- Hg3GeTe5 (C2221), start: r²SCAN, carriers: electrons: G₀W₀@r²SCAN smallest principal electron effective mass (G₀W₀) 0.07 m_0, m_e* (G0W0, heaviest direction) 0.17 m_0, assured conduction-band density of states effective mass in the G0W0 approximation 0.09 m_0, G₀W₀ conduction-band complexity factor 1, assured n-type complexity factor calculated with G0W0 1